DFT results

crystal  space group  theory  bulk modulus by the RPA [GPa]
Th3MgC  Pm-3m, cubic  the RPA on the bulk modulus (on r²SCAN's orbitals)  84.8